Computed values

formula; theory; remark; n-type barrier height [eV]; p-type barrier height [eV]
monolayer GeSe on CoSi2(110); r²SCAN+rVV10 with HSE06 band edges; "the sheet didn't stay whole; this method failed a lab check: a barrier's change between two contacts, against spectra"; 1.19; 0.684
LaGa2(10-11) on a NaHF2(01-12) substrate; r²SCAN+rVV10 with HSE06 band edges; this method failed a lab check: a barrier's change between two metals on one substrate; 2.11; 7.31
fcc Co(111) on a K2S(111) substrate; r²SCAN+rVV10 with HSE06 band edges; this method failed a lab check: a barrier's change between two metals on one substrate; 2.65; 0.71
LaPb3(100) on a HfO2(001) (Pbca) substrate; r²SCAN+rVV10 with HSE06 band edges; this method failed a lab check: a barrier's change between two metals on one substrate; 1.20; 4.81
NdCd(100) on a HfSiO4(101) substrate; r²SCAN+rVV10 with HSE06 band edges; "this method failed a lab check: a barrier's change between two metals on one substrate; 4f levels left out"; 1.87; 5.42
ScIn3/6H-SiC(0001) Schottky junction; r²SCAN with HSE06 band edges; this method failed its lab check; 0.78; 2.13
Y5Si3/Ge(100) Schottky junction; r²SCAN with HSE06 band edges; -; 0.22; 0.44
VPd3/AlSb(110) Schottky junction; r²SCAN with HSE06 band edges; this method failed its lab check; 0.95; 0.62
Nb3Sb/6H-SiC(0001) Schottky junction; r²SCAN with HSE06 band edges; this method failed its lab check; 0.76; 2.15
TiN(100) on a Rb2P3(111) substrate; r²SCAN+rVV10 with HSE06 band edges; this method failed a lab check: a barrier's change between two metals on one substrate; 0.621; 0.736
Co2FeAl(111) on a La2O2S(0001) substrate; r²SCAN+rVV10 with HSE06 band edges; this method failed a lab check: a barrier's change between two metals on one substrate; 1.12; 2.97
VRh/AlN(0001) Schottky junction; r²SCAN with HSE06 band edges; this method failed its lab check; 2.94; 2.67